{"compound": "BiKF4", "space_group": "I41/amd", "method": "r²SCAN", "theoretical density [g/cm3]": 5.53, "formation energy with respect to competing phases [meV/atom]": 30, "cohesion energy [eV per atom]": 3.87}
{"compound": "gamma-silver sulfoiodide", "method": "r²SCAN", "r2SCAN high-frequency relative permittivity": 7.56}
{"compound": "Rb2HgF6", "space_group": "I4/mmm", "method": "r²SCAN", "theoretical density [g/cm3]": 3.59, "cohesion energy [eV per atom]": 2.75}
{"compound": "GeSi2O6", "space_group": "C2", "system": "+2.4% uniaxial strain along [001]", "method": "GW (G0W0@PBE)", "computed smallest valence-to-conduction band gap at the same k-point [eV]": 8.026}
{"compound": "aluminium antimonide (AlSb)", "system": "+3% uniaxial strain along [001], other dimensions held", "method": "GGA-PBEsol", "E(ε) − E(0) [meV/atom]": 6.645, "uniaxial tensile stress (negative in compression) [GPa]": 2.355}
{"compound": "ordered KW1.5Mo1.5Se3", "space_group": "P-6", "method": "r²SCAN, from the elastic constants", "polycrystalline longitudinal sound velocity [km s⁻¹]": 3.02, "shear-wave speed in the polycrystal [km s⁻¹]": 1.72, "elastic Debye temperature [K]": 170}
{"compound": "CaIr2P2", "space_group": "P3121", "method": "GGA-PBE", "net magnetic moment μ [μB per atom]": 0.00}
{"compound": "Hf4CN3", "space_group": "Pm-3m", "method": "GGA-PBEsol", "modulus of rigidity (Hill average) [GPa]": 187.2, "isotropic Young's modulus in the Voigt–Reuss–Hill (VRH) scheme [GPa]": 460.6, "ω_max(Γ) of the simulation cell [1/cm]": 586.4, "Poisson's ratio ν_H in the Hill approximation": 0.230, "longitudinal sound velocity v_l (polycrystalline) [km s⁻¹]": 6.218, "speed of sound (shear waves, polycrystal) [km s⁻¹]": 3.681}
{"compound": "ZnPt6Si", "space_group": "P4/mmm", "method": "GGA-PBE", "mean density of states in a window of roughly ±0.2 eV centred on E_F [states/eV per atom]": 0.650}
{"compound": "AuPt5Y2", "space_group": "Pbam", "method": "r²SCAN", "net magnetic moment μ [μB per atom]": 0.00}
{"compound": "VBa2Si2O7Te", "space_group": "Pba2", "method": "r²SCAN+U", "shear modulus of elasticity [GPa]": 50, "Young's modulus [GPa]": 126}
{"compound": "germanium(IV) oxide (GeO2)", "space_group": "P43212", "measured": "GeO2 (rutile, P42/mnm): band gap 4.68 eV", "method": "HSE06@PBE", "computed smallest valence-to-conduction band gap at the same k-point [eV]": 4.911}